Calculated properties

Task: estimate the r²SCAN+rVV10 result for MnSbSe$_4$ (No. 10).
Answer: unit cell volume 142.2 Å³ and number of atoms in the cell 6

Q: What does DFT (LDA) give for GaTlSSe (No. 12) (remark: doubtful: it relaxed to a cell whose proportions differ from the given one's by over 8%)?
A: The unit cell volume is 365.1 Å³ and the number of atoms in the cell is 16.

Q: What does DFT-PBEsol give for HfCa$_5$BaO$_8$ (No. 71)?
A: The unit cell volume is 457.4 Å³ and the number of atoms in the cell is 30.

Q: What does PET-MAD-S 1.6 (machine-learned potential) give for ScTe$_2$ (No. 12)?
A: The unit cell volume (Z = 4) is 327.0 Å³.

Task: estimate the DFT (r2SCAN) result for Be$_{26}$ZnO$_{27}$ (No. 216).
Answer: unit cell volume (Z = 4) 1514 Å³

Task: estimate the hybrid DFT (HSE06) result for Cu$_2$Be (No. 139).
Answer: unit cell volume (Z = 2) 62.70 Å³ and volume per atom 10.45 Å³

Task: estimate the PET-MAD-S 1.6 (machine-learned potential) result for Pb$_2$CdSeTe$_2$ (No. 156).
Answer: unit cell volume (Z = 1) 241.3 Å³

Q: What does hybrid DFT (HSE06) give for bixbyite-type V$_2$O$_3$?
A: The unit cell volume is 824.0 Å³, the number of atoms in the cell is 80 and the volume per atom is 10.30 Å³.

Task: estimate the MACE-MPA-0+D3(BJ) (machine-learned potential) result for β-NaHSO$_4$.
Answer: unit cell volume 333.5 Å³, number of atoms in the cell 28 and volume per atom 11.91 Å³

Q: What does DFT-PBEsol give for GaZr$_4$GeC$_2$ (No. 187)?
A: The unit cell volume is 130.9 Å³ and the number of formula units Z is 1.

Q: What does DFT (r2SCAN) give for HfBi$_4$PbSr$_{10}$O$_{24}$ (No. 2)?
A: The unit cell volume (80 atoms) is 1206 Å³.

Q: What does vdW-DF3-opt2 give for AuRbS (No. 63)?
A: The unit cell volume is 350.6 Å³ and the number of atoms in the cell is 12.

Task: estimate the r²SCAN+rVV10 result for Ga2GeTe (I-42d).
Answer: unit cell volume (Z = 4) 419.2 Å³

Task: estimate the PW91 result for BiTe (No. 225).
Answer: unit cell volume (8 atoms) 273.2 Å³

Task: estimate the DFT (r2SCAN) result for Re$_2$Y$_5$O$_{12}$ (No. 12).
Answer: unit cell volume (Z = 2) 497.0 Å³

Q: What does SevenNet-0 (machine-learned potential) give for TiHfMn$_2$O$_6$ (No. 146)?
A: The unit cell volume (hexagonal axes, 30 atoms) is 356.7 Å³ and the volume per atom is 11.89 Å³.

Q: What does r²SCAN+rVV10 give for LiZn2InO4 (I-4)?
A: The unit cell volume is 194.4 Å³ and the number of formula units Z is 2.

Task: estimate the hybrid DFT (HSE06) result for AlScCO (No. 166).
Answer: unit cell volume (hexagonal axes, 24 atoms) 277.2 Å³ and volume per atom 11.55 Å³

Q: What does DFT (r2SCAN) give for NbBaNO$_2$ (No. 99)?
A: The unit cell volume is 73.32 Å³ and the number of atoms in the cell is 5.

Task: estimate the MACE-MPA-0 (machine-learned potential) result for valentinite (Sb$_2$O$_3$).
Answer: unit cell volume (Z = 4) 376.7 Å³ and volume per atom 18.84 Å³

Task: estimate the r²SCANh result for TiZn$_{12}$Si$_5$O$_{24}$ (No. 1).
Answer: unit cell volume 527.1 Å³ and number of atoms in the cell 42

Q: What does DFT-PBEsol give for CuNa$_2$LiS$_2$ (No. 187)?
A: The unit cell volume (6 atoms) is 104.3 Å³.

Q: What does DFT (r2SCAN) give for V2IrB2 (Pnnm)?
A: The unit cell volume is 202.4 Å³ and the number of atoms in the cell is 20.

Task: estimate the DFT-PBEsol result for ilmenite-type NbNaO$_3$ (No. 148).
Answer: unit cell volume (hexagonal axes) 384.0 Å³ and number of formula units Z 6

Task: estimate the optPBE-vdW result for Au$_3$AgNi$_8$ (No. 187).
Answer: unit cell volume (12 atoms) 164.5 Å³ and volume per atom 13.71 Å³

Task: estimate the DFT-PBEsol result for NbHfPb$_2$O$_6$ (No. 225).
Answer: unit cell volume (40 atoms) 540.6 Å³ and volume per atom 13.51 Å³

Q: What does PET-MAD-S 1.6 (machine-learned potential) give for SnFe$_4$Zr$_2$C (No. 123)?
A: The unit cell volume is 104.8 Å³ and the number of formula units Z is 1.

Task: estimate the r²SCAN+rVV10 result for W2TeSe3 (P3m1).
Answer: unit cell volume 130.9 Å³, number of atoms in the cell 6 and volume per atom 21.81 Å³

Q: What does r²SCAN+rVV10 give for WRbCl$_6$ (No. 148)?
A: The unit cell volume (hexagonal axes) is 629.5 Å³ and the number of formula units Z is 3.

Task: estimate the DFT (r2SCAN) result for Ag$_3$Mg$_2$Ge (No. 194).
Answer: unit cell volume (12 atoms) 222.4 Å³

Task: estimate the HISS result for UGe$_3$ (No. 221).
Answer: unit cell volume 71.11 Å³ and number of atoms in the cell 4

Task: estimate the DFT (r2SCAN) result for ZrGeSb (No. 129).
Answer: unit cell volume (6 atoms) 127.1 Å³